r2SCAN with hybrid band edges gives amorphous Zr0.6Si0.4O2 on GaN (remark: a learned potential made the glass; this method failed a lab check: barrier for electrons) a conduction band offset (CBO, Zr0.6Si0.4O2 minus GaN) of 2.077 eV.
r2SCAN+rVV10 with HSE06 band edges gives monolayer ZrSe2 on Ga(010) (remark: this method failed a lab check: a barrier's change between two contacts, against spectra) a Schottky barrier height for electrons of 0.257 eV and a Schottky barrier height for holes of 0.785 eV.
r2SCAN+rVV10 with HSE06 band edges gives Ag(100) on top of LaCuO2(11-20), coincidence cell 3 (remark: this method failed a lab check: a barrier's change between two metals on one substrate) a Schottky barrier height for electrons of 1.65 eV and a Schottky barrier height for holes of 2.16 eV.